crystal; space group; theory; result
potassium hexacyanoplatinate(IV) (K2Pt(CN)6); P-31m; r²SCAN; "C_V at 50 K 87 J/(mol K); C_V at 100 K 153 J/(mol K); C_V at 200 K 236 J/(mol K); C_V at 298 K 274 J/(mol K); C_V at 600 K 316 J/(mol K); C_V at 1000 K 340 J/(mol K)"
Li2CN2; I4/mmm; r²SCAN; "phonon entropy S_ph(50 K) 3.0 J/(mol K); phonon entropy S_ph(100 K) 13.0 J/(mol K); phonon entropy S_ph(200 K) 42.0 J/(mol K); phonon entropy S_ph(298 K) 70.0 J/(mol K); phonon entropy S_ph(600 K) 135.5 J/(mol K); phonon entropy S_ph(1000 K) 191.5 J/(mol K)"
Co3LaB2; P6/mmm; PBEsol+DMFT; Sommerfeld parameter γ 10.260 mJ/(mol K²)
YSc4Zn5; P4/mmm; r²SCAN; "E_hull 7 meV/atom; cohesive energy per atom 3.16 eV/atom; N(E_F) 0.79 per eV per atom; band value of the electronic specific heat coefficient 18.7 mJ/(mol K²); ρ 5.13 g/cm^3"
AuSn2; -; r²SCAN; "reaction volume change ΔV/V_0 (elements → compound) 1.76 %; formation energy (E_form) -49.5 kJ/mol; E_hull (compound itself excluded from the hull) -12.3 kJ/mol"
Cu5SnAs; P4/mmm; r²SCAN; "E_hull 86 meV/atom; cohesive energy per atom 3.60 eV/atom; N(E_F) 0.26 per eV per atom; band value of the electronic specific heat coefficient 4.27 mJ/(mol K²); ρ 8.33 g/cm^3; DFT+SOC formation energy 0.058 eV/atom"
La9Sb5O5; P4/n; r²SCAN+rVV10; "E_hull 0.0 meV/atom; cohesive energy per atom 5.98 eV/atom; N(E_F) 0.34 per eV per atom; band value of the electronic specific heat coefficient 15.0 mJ/(mol K²); ρ 6.34 g/cm^3; DFT+SOC formation energy -2.496 eV/atom"
Pt2Rh; P-3m1; PET-OMAD-S (machine-learned potential); entropy S at T = 298.15 K 110.43 J/(mol K)